DFT results

formula, symmetry, method, remark, result
triclinic C18H24O2, "P-1, #2", r2SCAN+rVV10, -, volume of the conventional unit cell (44 atoms) 352.9 Å³; volume per atom 8.020 Å³
orthorhombic LiAlGeO4, "Imma, #74", r2SCAN, -, volume of the conventional unit cell 251.2 Å³; number of formula units Z 4
cubic scandium hafnium platinum germanide ScHf3Pt4Ge4, "P-43m, #215", r2SCAN, -, volume of the conventional unit cell (12 atoms) 232.1 Å³; volume per atom 19.34 Å³
monoclinic lanthanum gallium titanium oxide LaGaTiO5, "C2/c, #15", r2SCAN, -, volume of the conventional unit cell 408.3 Å³; number of formula units Z 4; volume per atom 12.76 Å³
monoclinic Sr5PtC2S2, "C2/m, #12", r2SCAN, -, volume of the conventional unit cell (Z = 8) 2255 Å³
LuCu6Se8, Fm-3m, PBEsol, -, volume of the conventional unit cell 1525 Å³; number of atoms in the cell 60
tetragonal Ag6InSn intermetallic, "P4/mmm, #123", LDA, -, volume of the conventional unit cell 140.0 Å³; number of formula units Z 1
monoclinic thallium mercury vanadium chloride TlHgVCl4, "P21/m, #11", r2SCAN+U+rVV10, -, volume of the conventional unit cell (Z = 2) 418.7 Å³
monoclinic Pb6SeTe5, "P2/m, #10", PET-MAD-S 1.6 (machine-learned potential), -, volume of the conventional unit cell 410.6 Å³; number of formula units Z 1
tetragonal tungsten gallium silicide W2GaSi3, "P4mm, #99", PBEsol, -, volume of the conventional unit cell (6 atoms) 82.66 Å³
trigonal yttrium scandium indium phosphide Y3Sc2InP6, "P3m1, #156", PBEsol, -, volume of the conventional unit cell (12 atoms) 245.3 Å³
CdInPSe, R3m, HISS, -, volume of the conventional unit cell (hexagonal axes) 320.3 Å³; number of formula units Z 3
orthorhombic Ta3Nb5Au2 intermetallic, "Amm2, #38", HISS, -, volume of the conventional unit cell (20 atoms) 353.9 Å³; volume per atom 17.70 Å³
trigonal lithium magnesium antimonide Li4MgSb2, "P3m1, #156", r2SCAN, -, volume of the conventional unit cell 155.3 Å³; number of atoms in the cell 7
orthorhombic sodium lithium carbide Na5LiC6, "Imm2, #44", PET-OMat-S (machine-learned potential), -, volume of the conventional unit cell (24 atoms) 411.6 Å³
rhombohedral CsNaTlBi intermetallic, "R3m, #160", LDA, -, "volume of the conventional unit cell (hexagonal axes, Z = 3) 444.0 Å³"
hexagonal SnC (tin monocarbide), "P63mc, #186", SevenNet-0 (machine-learned potential), -, volume of the conventional unit cell 131.4 Å³; number of formula units Z 4
monoclinic In6Ga2As7N, "Pm, #6", PET-MAD-S 1.6 (machine-learned potential), -, volume of the conventional unit cell (Z = 1) 401.5 Å³; volume per atom 25.10 Å³
Li2TaO3, Fddd, r2SCAN, -, volume of the conventional unit cell 914.9 Å³; number of atoms in the cell 96
ScAgSnS3, Cmc21, SevenNet-0+D3(BJ) (machine-learned potential), doubtful, volume of the conventional unit cell 510.8 Å³; number of formula units Z 4; volume per atom 21.28 Å³
trigonal zinc titanium molybdenum nitride Zn2TiMoN4, "P3m1, #156", r2SCAN, -, volume of the conventional unit cell 84.72 Å³; number of atoms in the cell 8
CaGa2Se4, Pc, r2SCAN+D3, -, volume of the conventional unit cell (Z = 2) 375.5 Å³
CsIBr6, R-3, MS1, -, volume of the conventional unit cell (hexagonal axes) 961.6 Å³; number of formula units Z 3
tetragonal Ta2Ni2Ru intermetallic, "P4/mbm, #127", r2SCAN, -, volume of the conventional unit cell 139.9 Å³; number of atoms in the cell 10